Computed values

According to dielectric-dependent PBE0, the interface between Ti₀.₈Ho₀.₂O₁.₉ and Si (remark: a learned potential made the glass; this method failed its lab check; 4f levels left out) has a calculated electronic band gap of the insulating layer of 4.789 eV. At the dielectric-dependent PBE0 level, the interface between Hf₀.₇Tm₀.₃O₁.₈₅ and InGaAs₂ (remark: a learned potential made the glass; this method failed its lab check; 4f levels left out) shows a calculated electronic band gap of the insulating layer of 6.093 eV. According to dielectric-dependent PBE0, the interface between Y₀.₈Al₀.₂O₁.₅ and SiGe (remark: a learned potential made the glass; this method failed its lab check) has a calculated electronic band gap of the insulating layer of 6.095 eV. At the dielectric-dependent PBE0 level, the interface between Al₀.₆Sr₀.₄O₁.₃ and InAs (remark: a learned potential made the glass; this method failed its lab check) shows a calculated electronic band gap of the insulating layer of 6.157 eV.